Simulation summary

Crystal, Symmetry, Method, Result
rhombohedral perovskite cesium germanium chloride, -, r²SCAN+D4, unit cell volume (hexagonal axes) 478.2 Å³; number of formula units Z 3
Zr4PtCd, P4/mmm, PBEsol, unit cell volume (Z = 1) 123.4 Å³
Ca2Sn2AsP, P4mm, r²SCAN+rVV10, cell volume 156.2 Å³; number of atoms in the cell 6
VRu3, I4/mmm, PBEsol, volume of the conventional unit cell (Z = 2) 106.1 Å³